HSE06 with spin-orbit coupling gives monoclinic PbGeTeSe (space group Cm) a HSE06 spin-splitting energy ΔE at the CBM of 788 meV, a HSE06 band gap including spin-orbit coupling of 0.31 eV, a HSE06 share of the spin texture along one axis near the VBM of 74 %, a spin splitting at the top of the valence band with the HSE06 hybrid functional of 101 meV, a coefficient of the k-linear term in the valence-band-edge spin splitting calculated with HSE06 of 1.92 eV Å and a direct–fundamental bandgap difference ΔEg in HSE06 with SOC of 0.50 eV.